DFT results

At the vdW-DF3-opt1 level, xenon (P6_3/mmc) (at p = 3 GPa) shows a lowest zone-centre optic mode frequency (negative when imaginary) of 40.92 1/cm.
According to PBEsol, CdHg4Te5 (I-4m2) has a lowest zone-centre optic mode frequency (negative when imaginary) of 19.58 1/cm.
At the HISS level, CaGeN (P4/nmm) (under uniaxial strain of +3% in the [001] direction, other dimensions fixed) shows a lowest zone-centre optic mode frequency (negative when imaginary) of 132.8 1/cm.
At the r²SCAN level, CsRbLi2Te2 (P4mm) (at the lattice parameters of CsRbLi2Se2) shows a lowest zone-centre optic mode frequency (negative when imaginary) of 58.56 1/cm, an average ε_∞ of 4.613, a n_∞ (orientational average) of 2.148 and a birefringence n_∥ − n_⊥ relative to the optic axis of -0.076.
According to optB88-vdW, Ca2TeI2 (R-3m) (at the lattice parameters of Sr2TeI2) has a lowest zone-centre optic mode frequency (negative when imaginary) of 40.34 1/cm.
According to MACE-MPA-0 (machine-learned potential), Mg3BN3 (P4/mmm) has a lowest zone-centre optic mode frequency (negative when imaginary) of 131.8 1/cm.
According to r²SCAN, TaRu3Ge2 (P4/mmm) (-1.6% [001] uniaxial strain) has a lowest zone-centre optic mode frequency (negative when imaginary) of 85.47 1/cm.
According to PET-OMat-S (machine-learned potential), Y5P4S (Immm) has a lowest zone-centre optic mode frequency (negative when imaginary) of 89.98 1/cm.
At the PBEsol level, Pd2B (Pnnm) (-2.4% biaxial strain parallel to (100)) shows a lowest zone-centre optic mode frequency (negative when imaginary) of 95.64 1/cm.
According to r²SCAN, InGe2Sb (I-42d) has a lowest zone-centre optic mode frequency (negative when imaginary) of 50.37 1/cm.
At the PBEsol level, B-type scandium oxide (under uniaxial strain of +1.5% in the [001] direction, other dimensions fixed) shows a lowest zone-centre optic mode frequency (negative when imaginary) of 111.3 1/cm, an average ε_∞ of 5.066 and a n_∞ (orientational average) of 2.251. Measurements on unstrained Sc2O3 (Ia-3) find an electronic permittivity of 4 (from n squared) and a refractive index of 1.91.
At the rev-vdW-DF2 level, Au3InSb2 (I4/mmm) shows a lowest zone-centre optic mode frequency (negative when imaginary) of 18.22 1/cm.
According to PBEsol, lithium gallium selenide (P-4m2) has a lowest zone-centre optic mode frequency (negative when imaginary) of 72.86 1/cm, a direction-averaged lattice contribution to the thermal conductivity at 300 K of 14.61 W m⁻¹ K⁻¹, a κ_ph(300 K) perpendicular to the c axis of 18.38 W m⁻¹ K⁻¹, a c-axis κ_lat at 300 K of 7.081 W m⁻¹ K⁻¹ and an average lattice thermal conductivity of the isotopically pure crystal at 300 K of 15.34 W m⁻¹ K⁻¹.
At the r²SCAN level, Y2AsBi (P4/nmm) shows a lowest zone-centre optic mode frequency (negative when imaginary) of -45.68 1/cm.
According to Stillinger-Weber (force field), Zn2STe (R3m) has a lowest zone-centre optic mode frequency (negative when imaginary) of 49.37 1/cm.
According to PBEsol, ZrTa2C2 (Immm) has a lowest zone-centre optic mode frequency (negative when imaginary) of 156.7 1/cm.